Ac3RuO8 (space group C2/m) by r²SCAN → average volume per atom 15 Å3/atom